Calculated properties

[r2SCAN] NdSmO2(O2) in Cm: hole effective mass along b = 0.93 m_e, effective mass of holes at 13° to the bc-plane normal = 1.6 m_e, m* of holes at 13° from the c-axis = 3.8 m_e
[r2SCAN] CaRh2IrC in #123: elastic stiffness C11 = 313 GPa, elastic stiffness C12 = 117 GPa, elastic stiffness C13 = 132 GPa, elastic stiffness C33 = 424 GPa, elastic stiffness C44 = 84.7 GPa, elastic stiffness C66 = 57.9 GPa